First-principles data

As4Ca2Ir3Ni (space group P-4m2), 193Ir Mössbauer spectroscopy by r2SCAN meta-GGA → site-averaged isomer shift δ_IS (rel. to Ir metal) 0.08 mm/s
AgPdZn4 (space group C2/m) by r2SCAN meta-GGA → interband part of Im ε(ω) at a photon energy of 3 eV 9.2, interband part of Im ε(ω) at a photon energy of 5 eV 4.6
AlAs2BeK (space group I-4m2) by r2SCAN+rVV10 → net spin moment 0.00 Bohr magnetons per atom
GeMg2N4Sn (space group Pmn21), for T = 600 K by r2SCAN meta-GGA → 50% quantile of the κ_L-weighted phonon frequency distribution 71 cm-1, 90% quantile of the κ_L-weighted phonon frequency distribution 221 cm-1
Ge5Sn2Te7 (space group R-3m) by PET-OMAD-S (machine-learned potential) → G_Hill 28.82 GPa, VRH Young's modulus 72.29 GPa, C11 84.71 GPa, C12 20.32 GPa, C13 39.78 GPa, C33 72.29 GPa
amorphous silicon lanthanum titanium oxide (La/(Si+La+Ti) = 0.36, Ti/(Si+La+Ti) = 0.08) by r2SCAN+rVV10 (remark: a learned potential made the glass; this method failed its lab check; its conductivities tend to be low) → harmonic (Allen-Feldman) thermal conductivity at 600 K 0.754 W/m-K
Mg2MnN4Ru (space group P21/m) by r2SCAN meta-GGA → mass density 5.76 g/cm³, energy above the convex hull of competing phases 42 meV atom⁻¹, cohesive energy E_c 4.59 eV atom⁻¹
AsNbZr (space group P4/nmm) by AM05 → DOS near E_F (about ±0.2 eV) 0.609 states/eV per atom
HfP2S8 (space group C2/m) by r2SCAN+rVV10 shifted to the HSE06 gap → calculated absorption onset relative to the band gap 0.83 eV, direct absorption onset at α = 10 μm⁻¹ 3.22 eV, direct absorption coefficient at 589 nm 0.20 per μm, theoretical maximum power conversion efficiency of a 0.5 μm thick solar cell from direct absorption 9.2 %
amorphous Y0.7Zr0.3O1.65 on GaN by dielectric-dependent PBE0 (remark: a learned potential made the glass) → calculated E_g,ins 6.031 eV
Sr4BiSbBr2 (space group P21/m), 2 + 2 superlattice by HSE06 hybrid DFT → cell volume per atom 37.8 Å³/atom
Ba2LaGaTe5 (space group Cmc21) by r2SCAN+rVV10 shifted to the HSE06 gap → static index of refraction (electronic only) 2.74, electronic dielectric constant 7.53, n(589 nm) 2.96, Δn(λ → ∞) 0.112, refractive-index anisotropy at 589 nm 0.173, direct absorption onset at α = 1 μm⁻¹ 1.18 eV
Zr3Ni12Al (space group P4/mmm) by r2SCAN meta-GGA → cell volume per atom 12.3 Å³/atom
Hf5Ga3S (space group P63/mcm) by r2SCAN meta-GGA → PDOS(E_F) of hafnium 5d orbitals per eV per atom of Hf 0.79, PDOS(E_F) of gallium 4s orbitals per eV per atom of Ga 0.005, PDOS(E_F) of gallium 4p orbitals per eV per atom of Ga 0.18, PDOS(E_F) of sulfur 3p orbitals per eV per atom of S 0.089
O3Sr2Zn (space group C2/c) by r2SCAN meta-GGA → r2SCAN Boltzmann-transport lattice thermal conductivity κ_l along the best-conducting direction at 300 K 2.20 W/m-K
AsGaSe3 (space group Cmc21) by rev-vdW-DF2 → cell volume per atom 23.0 Å³/atom
HgPb3Te4 (space group Pm) by DFT (PBEsol) → average electron effective mass 0.26 mₑ
NiPtS4 (space group C2/m) by r2SCAN+rVV10 → DOS(E_F) (with SOC) 0.24 per eV per atom, spin-orbit-corrected cohesive energy E_coh 4.15 eV atom⁻¹
CaN2SrZn (space group I4mm) by PET-OMat-S (machine-learned potential) → bulk modulus B_0 71 GPa
LiTa2N3 (space group P63/mcm) by r2SCAN meta-GGA → cell volume per atom 10.1 Å³/atom
Pd2Zn5 (space group C2/c) by r2SCAN meta-GGA → hyperbolic window width 0.00 eV, ⟨ε_2^inter⟩ (800–2500 nm) 42
Fm-3m Pt(100) on Pbca PdS2(001) by r2SCAN+rVV10 (remark: this method failed a lab check: work of separation) → work of separation 1.93 J/m^2
C3Lu2MnV (space group Cm) by DFT (PBEsol) (remark: the magnetic order is undecided) → maximum on-site magnetic moment 0.45 Bohr magnetons, volume magnetization μ_0M 0.00 T, magnitude of the spin polarization at the Fermi level 0.00 %, energy of the lowest non-ferromagnetic order relative to the ferromagnetic state -3 meV per magnetic atom
Ca2BeSi2O7 (space group P-421m) by r2SCAN meta-GGA → C11 225 GPa, C12 81.6 GPa, C13 60.5 GPa, C33 209 GPa, C44 49.5 GPa, C66 93.6 GPa